Computed values

Li6Au in No. 63
functional: r²SCAN
unit cell volume (Z = 4): 520.5 Å³
volume per atom: 18.59 Å³